Simulation summary

crystal, space group, theory, result
YScPd6, "P4/mmm, #123", DFT-r2SCAN, nearest-neighbour Pd–Pd distance 2.80 Å; nearest-neighbour Sc–Pd distance 2.80 Å; nearest-neighbour Y–Pd distance 2.86 Å
Ni4RhPt7, "P-1, #2", DFT-r2SCAN, nearest-neighbour Ni–Pt distance 2.58 Å; nearest-neighbour Rh–Pt distance 2.69 Å
Mn2FeGa, "Fm-3m, #225", DFT-r2SCAN, nearest-neighbour Mn–Fe distance 2.58 Å; nearest-neighbour Mn–Ga distance 2.58 Å
Ca2RhGa2, C2/m, DFT-r2SCAN, nearest-neighbour Rh–Ga distance 2.50 Å; nearest-neighbour Ca–Ga distance 3.03 Å; nearest-neighbour Ca–Rh distance 3.11 Å
CaBiFeO5, "P21/c, #14", r²SCAN+U, nearest-neighbour Fe–O distance 1.90 Å; nearest-neighbour Bi–O distance 2.05 Å; nearest-neighbour Ca–O distance 2.22 Å
CuScSnS3, Pnma, DFT-r2SCAN, nearest-neighbour Cu–S distance 2.30 Å; nearest-neighbour Sc–S distance 2.57 Å; nearest-neighbour Sn–S distance 2.63 Å
U2Ni2In, "P4/mbm, #127", DFT-r2SCAN, nearest-neighbour Ni–Ni distance 2.65 Å; nearest-neighbour U–Ni distance 2.77 Å; nearest-neighbour Ni–In distance 2.96 Å
Ta2VSe4S2, "R3m, #160", r²SCAN+rVV10, nearest-neighbour V–S distance 2.42 Å; nearest-neighbour Ta–Se distance 2.58 Å
DyCuW2O8, "P-1, #2", DFT-r2SCAN, nearest-neighbour W–O distance 1.77 Å; nearest-neighbour Cu–O distance 1.83 Å; nearest-neighbour Dy–O distance 2.27 Å
ZrCo3, "R-3m, #166", DFT-r2SCAN, nearest-neighbour Co–Co distance 2.38 Å; nearest-neighbour Zr–Co distance 2.77 Å
Pd8Ga2P, "P4/mmm, #123", DFT-r2SCAN, nearest-neighbour Pd–P distance 2.41 Å; nearest-neighbour Pd–Ga distance 2.74 Å
CmMo2O7F, "P2/c, #13", DFT-r2SCAN, nearest-neighbour Mo–O distance 1.70 Å; d_NN(Cm–F) 2.24 Å
Hf2GeC, P63/mmc, DFT-r2SCAN, nearest-neighbour Hf–C distance 2.28 Å; nearest-neighbour Hf–Ge distance 2.85 Å
Mg2Co3Ga, "R-3m, #166", DFT-r2SCAN, nearest-neighbour Co–Co distance 2.45 Å; nearest-neighbour Co–Ga distance 2.46 Å; nearest-neighbour Mg–Co distance 2.85 Å
Tl2Cu2S3, "Pnma, #62", DFT-r2SCAN, nearest-neighbour Cu–S distance 2.26 Å; nearest-neighbour Tl–S distance 2.59 Å
KCoPO4·H2O, "Pc, #7", r²SCAN+U, nearest-neighbour H–O distance 0.98 Å; nearest-neighbour P–O distance 1.52 Å; nearest-neighbour Co–O distance 2.04 Å; nearest-neighbour K–O distance 2.68 Å
Zr4InN, "P2/m, #10", DFT-r2SCAN, nearest-neighbour Zr–N distance 2.20 Å; nearest-neighbour Zr–In distance 3.05 Å
MnFe6Co2, "C2/m, #12", DFT-r2SCAN, nearest-neighbour Fe–Co distance 2.41 Å; nearest-neighbour Fe–Fe distance 2.42 Å; nearest-neighbour Mn–Co distance 2.50 Å
CsBaPaO4, "I4mm, #107", DFT-r2SCAN, nearest-neighbour Pa–O distance 2.08 Å; nearest-neighbour Ba–O distance 2.78 Å; nearest-neighbour Cs–O distance 2.79 Å
AgAuCl2, "C2/m, #12", r²SCAN+rVV10, nearest-neighbour Au–Cl distance 2.29 Å; nearest-neighbour Ag–Cl distance 2.69 Å
Rb4CdV5O15Cl, "P4, #75", DFT-r2SCAN, nearest-neighbour V–O distance 1.58 Å; nearest-neighbour Cd–O distance 2.23 Å; nearest-neighbour Cd–Cl distance 2.59 Å; nearest-neighbour Rb–O distance 2.89 Å
VFeRu2, "P4/mmm, #123", DFT-r2SCAN, nearest-neighbour V–Ru distance 2.57 Å; nearest-neighbour Fe–Ru distance 2.60 Å
BaLa2MnSe5, "I4/mcm, #140", r²SCAN+rVV10, nearest-neighbour Mn–Se distance 2.44 Å; nearest-neighbour La–Se distance 2.93 Å; nearest-neighbour Ba–Se distance 3.54 Å
C15H13N3O5, P-1, r²SCAN+rVV10, nearest-neighbour C–C distance 1.38 Å